First-principles data

According to DFT (r2SCAN), LaSnO [P4/nmm] has a spectral width of the hyperbolic regime of 0.54 eV and a mean ε2 over 800–2500 nm (interband only, no Drude term) of 10.
According to DFT (r2SCAN), orthorhombic Ti₄C₂S [Cmcm] has a spectral width of the hyperbolic regime of 0.00 eV and a mean ε2 over 800–2500 nm (interband only, no Drude term) of 40.
At the DFT (r2SCAN) level, orthorhombic La₂Ag₃Au [Pmm2] shows a spectral width of the hyperbolic regime of 0.00 eV and a mean ε2 over 800–2500 nm (interband only, no Drude term) of 39.
According to DFT (r2SCAN), Y4In3Ga [P4/mmm] has a spectral width of the hyperbolic regime of 0.00 eV and a mean ε2 over 800–2500 nm (interband only, no Drude term) of 33.
At the DFT (r2SCAN) level, orthorhombic Sc₃Pt₃Zn [Cmcm] shows a spectral width of the hyperbolic regime of 0.00 eV and a mean ε2 over 800–2500 nm (interband only, no Drude term) of 40.
According to DFT (r2SCAN), tetragonal Ni₇AlP₂ [I4/mmm] has a spectral width of the hyperbolic regime of 0.00 eV and a mean ε2 over 800–2500 nm (interband only, no Drude term) of 41.
According to DFT (r2SCAN), orthorhombic LaPd₄Au [Cmmm] has a spectral width of the hyperbolic regime of 0.00 eV and a mean ε2 over 800–2500 nm (interband only, no Drude term) of 27.
At the DFT (r2SCAN) level, tetragonal Ag₄InGa₄ [P4₂/nmc] shows a spectral width of the hyperbolic regime of 0.00 eV and a mean ε2 over 800–2500 nm (interband only, no Drude term) of 57.
At the DFT (r2SCAN) level, hexagonal Ti₆Si₂S [P-62m] shows a spectral width of the hyperbolic regime of 0.00 eV and a mean ε2 over 800–2500 nm (interband only, no Drude term) of 44.
According to DFT (r2SCAN), ScNi3Al2 [P6/mmm] has a spectral width of the hyperbolic regime of 0.00 eV and a mean ε2 over 800–2500 nm (interband only, no Drude term) of 33.
At the DFT (r2SCAN) level, NiCu5Zn2 [Pbam] shows a spectral width of the hyperbolic regime of 0.00 eV and a mean ε2 over 800–2500 nm (interband only, no Drude term) of 39.
According to DFT (r2SCAN), hexagonal RhZnIn [P-62m] has a spectral width of the hyperbolic regime of 0.00 eV and a mean ε2 over 800–2500 nm (interband only, no Drude term) of 35.
According to DFT (r2SCAN), tetragonal Cu₅SnGe [P4/mmm] has a spectral width of the hyperbolic regime of 0.00 eV and a mean ε2 over 800–2500 nm (interband only, no Drude term) of 14.
According to DFT (r2SCAN), orthorhombic Y₅PtGa₂ [Pbam] has a spectral width of the hyperbolic regime of 0.00 eV and a mean ε2 over 800–2500 nm (interband only, no Drude term) of 34.
At the DFT (r2SCAN) level, tetragonal LaMgAu₂Zn [I-4m2] shows a spectral width of the hyperbolic regime of 0.00 eV and a mean ε2 over 800–2500 nm (interband only, no Drude term) of 37.
According to DFT (r2SCAN), dhcp Co [P6₃/mmc] has a spectral width of the hyperbolic regime of 0.00 eV and a mean ε2 over 800–2500 nm (interband only, no Drude term) of 37.
According to DFT (r2SCAN), CaLaRh4In2 [P-6m2] has a spectral width of the hyperbolic regime of 0.00 eV and a mean ε2 over 800–2500 nm (interband only, no Drude term) of 41.
At the DFT (r2SCAN) level, orthorhombic YRuGa [Pnma] shows a spectral width of the hyperbolic regime of 0.00 eV and a mean ε2 over 800–2500 nm (interband only, no Drude term) of 35.
According to DFT (r2SCAN), Ga3Al5 [Fmmm] has a spectral width of the hyperbolic regime of 0.00 eV and a mean ε2 over 800–2500 nm (interband only, no Drude term) of 49.
According to DFT (r2SCAN), trigonal La₃Cu₂Ag [P-3m1] has a spectral width of the hyperbolic regime of 0.00 eV and a mean ε2 over 800–2500 nm (interband only, no Drude term) of 22.
According to DFT (r2SCAN), tetragonal CuAuO₂ [I4₁22] has a spectral width of the hyperbolic regime of 0.00 eV and a mean ε2 over 800–2500 nm (interband only, no Drude term) of 12.
According to DFT (r2SCAN), tetragonal YCu₂Al₉ [I4₁/amd] has a spectral width of the hyperbolic regime of 0.00 eV and a mean ε2 over 800–2500 nm (interband only, no Drude term) of 97.
At the DFT (r2SCAN) level, orthorhombic La₃Ni₃Ge₂ [Cmcm] shows a spectral width of the hyperbolic regime of 0.00 eV and a mean ε2 over 800–2500 nm (interband only, no Drude term) of 38.
According to DFT (r2SCAN), Ni3AuGa2 [P4/mmm] has a spectral width of the hyperbolic regime of 0.00 eV and a mean ε2 over 800–2500 nm (interband only, no Drude term) of 27.